DFT results

La2V3Si4 in P21/c
functional: r²SCAN
electrons per atom (filled shells, Si 3p): 3.0
band centre from the Fermi level (filled shells, Si 3p): -2.73 eV

cubic Cs$_{2}$SrMnI$_{6}$ in Fm$\bar{3}$m
functional: LDA
remark: doubtful: it includes the strain energy of another functional's geometry
formation energy: -1.4 eV per atom

rhombohedral Au$_{3}$SbS$_{3}$ in R3c, sulfur-site arsenic (As$_\text{S}$), optimal growth conditions for forming the defect
functional: r2SCAN with HSE06 band edges
formation energy with Fermi level at valence band top (charge +1): 0.38 eV
formation energy with Fermi level at valence band top (charge 0): 0.87 eV
formation energy with Fermi level at valence band top (charge -1): 1.83 eV

ScWC2 in I41/amd, (001) surface
functional: r²SCAN
surface energy: 1.3 J/m²

tetragonal YCu$_{2}$Zn$_{2}$ in P4/nmm
functional: r²SCAN
absorption of a small sphere in water (400 to 700 nm): 32 μm²/μm³
absorption of a small sphere in water (700 to 1350 nm): 2.2 μm²/μm³

MgLi2SiS4 in I-42m
functional: LDA
theoretical band gap: 3.1 eV

monoclinic In$_{3}$GaP$_{3}$As in Cm, (001) in-plane biaxial strain of +2.4%
functional: evGW@r2SCAN
theoretical band gap: 0.9 eV

hexagonal WMoSe$_{4}$ in P$\bar{6}$m2, selenium-site fluorine (F$_\text{Se}$), Wyckoff position 2g (0, 0, 0.37), chemical potential limit giving the lowest defect formation energy
functional: r2SCAN+rVV10 with HSE06 band edges
formation energy with Fermi level at valence band top (charge +1): 1.09 eV
formation energy with Fermi level at valence band top (charge 0): 1.67 eV
formation energy with Fermi level at valence band top (charge -1): 3.07 eV